| Crystal | Space group | Functional | Remark | Total magnetic moment [μB/formula unit] |
|---|---|---|---|---|
| NaIO4 | P-1 | DFT-PBE | - | 0.00 |
| SrNb2O11P2 | Cm | DFT-r2SCAN | - | 0.00 |
| Sb2As2OSe2S3 | P21 | r²SCAN+D4 | - | 0.00 |
| ZrGa2O4 | P2/m | DFT-r2SCAN | - | 0.00 |
| TlPm3C | Pm-3m | r²SCAN+rVV10 | 4f moments left out | 0.00 |
| PuLiNaO3 | P2_1/m | DFT-r2SCAN | - | 4.00 |
| InAuGd | P-62m | DFT-r2SCAN | - | 0.00 |
| FeTi2F9 | P-3m1 | WC | another spin order may be lower | 3.0 |
| HfO7N2 | P-1 | r²SCAN+rVV10 | - | 0.00 |
| CrP2O6 | C2/c | r²SCAN+U | - | 0.00 |
| Ni3SiH | Pm-3m | DFT-r2SCAN | - | 0.00 |
| wurtzite CdSe | - | DFT-PBE | - | 0.00 |
| Cd3ZnTe4 | I-42m | HSE06+D3 | - | 0.00 |
| melilite-type ZnSr2Ge2O7 | - | r²SCAN+rVV10 | - | 0.00 |
| ZnAg2Mn2O6 | R-3 | DFT-HSE06 | another spin order may be lower | 6.00 |
| AuRbCs | Cmcm | DFT-PBEsol | - | 0.00 |